First-principles data

1. RuO2(110)/ML HfSe2: r²SCAN+rVV10 unrelaxed work of separation W_sep 0.341 J m⁻², vertical distance between the monolayer and the surface 2.36 Å, contact work function 5.46 eV, vacuum-level shift ΔE_vac upon sheet adsorption 0.0371 eV
2. TiWP (P-62m, No. 189): DFT (r2SCAN) rigidity modulus 123 GPa, Young modulus 314 GPa, Poisson coefficient 0.28, mass density 10.2 g cm⁻³, inverse volume compressibility 234 GPa, universal anisotropy factor AU 0.08
3. CuHg2AlTe4 (Pmn21, No. 31): r²SCAN+rVV10 average on-site IFC (Cu) 63 N/m, average on-site IFC (Hg) 65 N/m, average on-site IFC (Al) 129 N/m, average on-site IFC (Te) 117 N/m
4. Fe4AlSi3(1 0 0) surface (P4/mmm, No. 123), outermost layer Fe2AlSi, subsurface Fe2Si2 and, on the other side, outermost layer Fe2Si2, subsurface Fe2AlSi: DFT (r2SCAN) average surface energy 2.42 J m⁻², mean direction-averaged surface stress (tensile positive) 3.7 N/m
5. C2H18MgN2O12S2 (P-1): r²SCAN+rVV10 electron effective mass mn* (density of states) 0.89 mₑ, CB effective density of states at 300 K 2.1e+19 per cm³, energy separation between the two lowest conduction bands 1.63 eV, effective hole mass 24 mₑ, DOS effective mass m*_DOS (holes) 16 mₑ, effective density of states in the valence band at 300 K 1.6e+21 per cm³
6. Bi2MnCrO6 (P1, No. 1): r²SCAN+U zz component of the Mn electric-field-gradient tensor in its principal axis system -3.03 ×10²¹ V/m², electric field gradient asymmetry η at the manganese nucleus 0.19, Mn quadrupolar coupling constant CQ (absolute value) 24.2 MHz, highest ν_NQR(Mn) 7.20 MHz, zz component of the Cr electric-field-gradient tensor in its principal axis system -1.12 ×10²¹ V/m², electric field gradient asymmetry η at the chromium nucleus 0.60
7. Ta2Ni9Sn (P4/mmm, No. 123): DFT (r2SCAN) volume 12.2 A^3/atom
8. CaMg3Si4O12 (C2): DFT (r2SCAN) phonon frequency ω of the mode with the highest Raman intensity 666 cm^-1, area % of the strongest Raman peak 19, Raman efficiency dS/dΩ of the most intense line 15 ×10⁻⁹ per cm per sr, Raman scattering efficiency dS/dΩ summed over all modes 79 ×10⁻⁹ per cm per sr, isotropic average of the electronic dielectric tensor 2.78
9. Zn3Al (Pmmm, No. 47): DFT (r2SCAN) ħω_p (intraband, unscreened) 11.20 eV, lowest of the three principal unscreened plasma energies 10.84 eV, lowest bulk plasmon energy 13.28 eV, −ε′/ε″ (633 nm) 3.0, absorptance averaged over the solar spectrum in the opaque limit 10 %, daylight transmittance of a 10 nm film 18 %
10. Cu2ZnSnS4 (Pmn21, No. 31), lithium dopant on a zinc site, in the growth that favours it most: r²SCAN with HSE06 band edges defect formation energy with EF halfway between the VBM and CBM 0.19 eV
11. Ag6ZnSn (P-1, No. 2): DFT (r2SCAN) zz component of the Zn electric-field-gradient tensor in its principal axis system 5.64 ×10²¹ V/m², electric field gradient asymmetry η at the zinc nucleus 0.02, Zn quadrupolar coupling constant CQ (absolute value) 16.6 MHz, highest ν_NQR(Zn) 4.99 MHz, zz component of the Sn electric-field-gradient tensor in its principal axis system 9.54 ×10²¹ V/m², electric field gradient asymmetry η at the tin nucleus 0.04
12. HfCo6Ga6 (Immm, No. 71): DFT (r2SCAN) N(EF) with SOC 0.25 per eV per atom